Simulation summary

At the r²SCAN+rVV10 level, Ca2Au2Bi (Cmmm) shows an EFG Vzz (Ca) of 0.40 ×10²¹ V/m², a Ca quadrupolar asymmetry parameter ηQ of 0.16, a Ca quadrupolar coupling constant CQ (absolute value) of 0.397 MHz, a highest Ca NQR frequency of 0.085 MHz, an EFG Vzz (Bi) of -59.3 ×10²¹ V/m² and a Bi quadrupolar asymmetry parameter ηQ of 0.37.
At the r²SCAN+U level, Ca3CoScO6 (R-3c) shows an EFG Vzz (Ca) of 1.84 ×10²¹ V/m², a Ca quadrupolar asymmetry parameter ηQ of 0.45, a Ca quadrupolar coupling constant CQ (absolute value) of 1.81 MHz, a highest Ca NQR frequency of 0.380 MHz, an EFG Vzz (Co) of 0.77 ×10²¹ V/m² and a Co quadrupolar asymmetry parameter ηQ of 0.00.
At the r2SCAN level, CeScS3 (Pnma) shows an EFG Vzz (Sc) of 1.44 ×10²¹ V/m², a Sc quadrupolar asymmetry parameter ηQ of 0.33, a Sc quadrupolar coupling constant CQ (absolute value) of 7.65 MHz and a highest Sc NQR frequency of 1.62 MHz.
At the r2SCAN level, TaPt3Cu (C2/c) shows an EFG Vzz (Ta) of 11.0 ×10²¹ V/m², a Ta quadrupolar coupling constant CQ (absolute value) of 842 MHz, a highest Ta NQR frequency of 173 MHz, an EFG Vzz (Cu) of 2.91 ×10²¹ V/m² and a Cu quadrupolar asymmetry parameter ηQ of 0.62.
At the r2SCAN level, SrLa5In6 (Immm) shows an EFG Vzz (Sr) of 1.17 ×10²¹ V/m², a Sr quadrupolar asymmetry parameter ηQ of 0.71, a Sr quadrupolar coupling constant CQ (absolute value) of 8.64 MHz and a highest Sr NQR frequency of 1.38 MHz.
At the r2SCAN level, NiAs-type palladium monoantimonide shows an EFG Vzz (Sb) of 5.16 ×10²¹ V/m², a Sb quadrupolar asymmetry parameter ηQ of 0.00, a Sb quadrupolar coupling constant CQ (absolute value) of 67.8 MHz and a highest Sb NQR frequency of 20.3 MHz.
According to r2SCAN, Ti4Mn3Ga (Pmmm) has an EFG Vzz (Ga) of 2.54 ×10²¹ V/m², a Ga quadrupolar asymmetry parameter ηQ of 0.58, a Ga quadrupolar coupling constant CQ (absolute value) of 10.5 MHz and a highest Ga NQR frequency of 5.55 MHz.
At the r²SCAN+rVV10 level, Ag2HgGeSe2S2 (C2) shows an EFG Vzz (Se) of -26.5 ×10²¹ V/m², a Se quadrupolar asymmetry parameter ηQ of 0.92, an EFG Vzz (S) of 12.5 ×10²¹ V/m², a S quadrupolar asymmetry parameter ηQ of 0.55, a S quadrupolar coupling constant CQ (absolute value) of 20.9 MHz and a highest S NQR frequency of 11.0 MHz.
According to r2SCAN, Ti3NbGa2 (P4/mmm) has an EFG Vzz (Nb) of 4.58 ×10²¹ V/m², a Nb quadrupolar asymmetry parameter ηQ of 0.00, a Nb quadrupolar coupling constant CQ (absolute value) of 35.5 MHz, a highest Nb NQR frequency of 5.91 MHz, an EFG Vzz (Ga) of -2.37 ×10²¹ V/m² and a Ga quadrupolar asymmetry parameter ηQ of 0.00.
At the r2SCAN level, Zr2Pt4Al3 (Cmce) shows an EFG Vzz (Zr) of 3.57 ×10²¹ V/m², a Zr quadrupolar asymmetry parameter ηQ of 0.69, a Zr quadrupolar coupling constant CQ (absolute value) of 15.2 MHz and a highest Zr NQR frequency of 4.24 MHz.
According to r2SCAN, CeZnGeO (P4/nmm) has an EFG Vzz (Zn) of -0.67 ×10²¹ V/m², a Zn quadrupolar asymmetry parameter ηQ of 0.00, a Zn quadrupolar coupling constant CQ (absolute value) of 1.98 MHz, a highest Zn NQR frequency of 0.594 MHz, an EFG Vzz (Ge) of -2.29 ×10²¹ V/m² and a Ge quadrupolar asymmetry parameter ηQ of 0.00.
According to r²SCAN+rVV10, C7H7NO2 (P2_1) has an EFG Vzz (N) of -7.87 ×10²¹ V/m², a N quadrupolar asymmetry parameter ηQ of 0.14, a N quadrupolar coupling constant CQ (absolute value) of 3.89 MHz and a highest N NQR frequency of 3.05 MHz.